According to r²SCAN, a dilute Se dopant in InHf₂N [P6₃/mmc, no. 194] has a N-site substitutional solution enthalpy of Se of 0.25 eV, a heat of solution of selenium on the nitrogen sublattice at the solubility limit of 2.65 eV and a change in supercell volume on replacing one nitrogen atom with selenium of 17.9 Å3.